Simulation summary

Q: What does Meep, on r2SCAN+U give for Nb7V2O10 (P4/mmm) (gap: HSE06, wavelength: 443, period: 100, width: 30, height: 150)?
A: The WGP extinction ratio at λ = 443 nm is 17.6 dB and the transmittance of the wire-grid polarizer at 443 nm is 74 %.